Q: What does r²SCAN with spin–orbit coupling give for CsNaPdSb2 (#63)?
A: The r²SCAN bandgap including SOC is 0.78 eV.

Q: What does r²SCAN with spin–orbit coupling give for ZnTeO3 (Pbca)?
A: The r²SCAN bandgap including SOC is 3.95 eV.

Task: estimate the r²SCAN with spin–orbit coupling result for BaSrMgSi2O7 (#4).
Answer: r²SCAN bandgap including SOC 5.24 eV

Q: What does r²SCAN with spin–orbit coupling give for rubidium scandium double tungstate (RbScW2O8) (#164)?
A: The r²SCAN bandgap including SOC is 4.54 eV.

Q: What does r²SCAN with spin–orbit coupling give for RbK2CdBr5 (#140)?
A: The r²SCAN bandgap including SOC is 3.31 eV.

Q: What does r²SCAN with spin–orbit coupling give for Ag2ZnSiO4 (Pc)?
A: The r²SCAN bandgap including SOC is 0.98 eV.

Task: estimate the r²SCAN with spin–orbit coupling result for Bi3Se2S2Cl (C2/m).
Answer: r²SCAN bandgap including SOC 0.12 eV

Q: What does r²SCAN with spin–orbit coupling give for Li2YScTe4 (#10)?
A: The r²SCAN bandgap including SOC is 0.73 eV.

Task: estimate the r²SCAN with spin–orbit coupling result for SrTe2O5 (#14).
Answer: r²SCAN bandgap including SOC 4.03 eV

Q: What does r²SCAN with spin–orbit coupling give for Y3ScC2Se2 (#156)?
A: The r²SCAN bandgap including SOC is 0.00 eV.

Task: estimate the r²SCAN with spin–orbit coupling result for KCdAsCl6 (P312).
Answer: r²SCAN bandgap including SOC 3.65 eV

Task: estimate the r²SCAN with spin–orbit coupling result for CaNbO4 (#2).
Answer: r²SCAN bandgap including SOC 3.53 eV

Q: What does r²SCAN with spin–orbit coupling give for C10H14N2O3 (#2)?
A: The r²SCAN bandgap including SOC is 2.20 eV.

Task: estimate the r²SCAN with spin–orbit coupling result for Rb2TiCl2F4 (C2/m).
Answer: r²SCAN bandgap including SOC 3.70 eV

Task: estimate the r²SCAN with spin–orbit coupling result for MgSnGe2O6 (#15).
Answer: r²SCAN bandgap including SOC 2.41 eV